According to r2SCAN+rVV10, LiZn (100) (Fd3̄m) on Pt₂Si (100) (I4/mmm) has a work per unit area to separate the interface into two free surfaces of 2.71 J/m^2, a minimum atom–atom distance between film and substrate of 2.36 Å and a Φ(film) − Φ(substrate) of -1.98 eV.
According to r2SCAN+rVV10, SrLaAgSeS₂ in Cmcm (remark: elastically unstable) has an elastic tensor component C11 of 113 GPa, an elastic tensor component C12 of 34.9 GPa, an elastic tensor component C13 of 22.0 GPa, an elastic tensor component C22 of 66.5 GPa, an elastic tensor component C23 of 26.0 GPa and an elastic tensor component C33 of 78.4 GPa.
At the r2SCAN meta-GGA level, SrLaAuS₃ in Cmcm shows a conduction-band effective mass of 0.33 m_0.
At the r2SCAN meta-GGA level, BaAg₂BSe₄ in I4̄2m shows a principal EFG component V_zz at the Ag site of 7.04 ×10²¹ V/m², an asymmetry parameter η of the Ag EFG tensor of 0.00, a principal EFG component V_zz at the Ba site of -1.83 ×10²¹ V/m², an asymmetry parameter η of the Ba EFG tensor of 0.00, a magnitude of the Ba quadrupole coupling constant of 10.5 MHz and a frequency of the uppermost Ba NQR line of 5.23 MHz.
At the r2SCAN meta-GGA level, Mn₄NiC₂As in P6̄m2 (biaxially strained by +1.6% in the (112̄0) plane) (remark: doubtful) shows a strain energy of 2.616 meV atom⁻¹ and an average in-plane stress (tensile positive) of 2.302 GPa.
At the HSE06 hybrid DFT level, Rb2ZnCrS4 in Fddd shows a theoretical smallest direct gap of 2.37 eV.
According to r2SCAN meta-GGA, Au₅Zn₂Al in Pbam has a principal EFG component V_zz at the Zn site of 1.68 ×10²¹ V/m², an asymmetry parameter η of the Zn EFG tensor of 0.30, a magnitude of the Zn quadrupole coupling constant of 4.95 MHz, a frequency of the uppermost Zn NQR line of 1.46 MHz, a principal EFG component V_zz at the Al site of 1.37 ×10²¹ V/m² and an asymmetry parameter η of the Al EFG tensor of 0.02.
According to r2SCAN meta-GGA, La₂MoSiO₈ in P2₁/c has a distance to the convex hull of 0.0 meV atom⁻¹, an E_coh of 6.59 eV per atom and a D_calc of 5.48 g/cm^3.
At the r2SCAN+SOC level, Rb2SnMg2Te4 in C2/m shows a formation energy of -0.98 eV per atom.
According to HSE06 hybrid DFT, Cs2ZnP2Se6 in P-1 has a theoretical smallest direct gap of 2.89 eV and a theoretical band gap including spin-orbit coupling of 2.87 eV.
According to r2SCAN meta-GGA, FeCdGe₂As₄ in I4̄ has a D_calc of 5.350 g/cm^3, an average nearest-neighbor distance of 2.469 Å, a lattice parameter a of 5.845 Å, a c-axis lattice parameter of 11.14 Å and an average of the 4 shortest interatomic distances from the Fe site of 2.445 Å.
According to r2SCAN with spin–orbit coupling, V₂Rh₃Pt₃ in Pm has a MAE per unit volume of 0.49 MJ/m³ and an anisotropy energy E_ani of 0.086 meV per magnetic atom.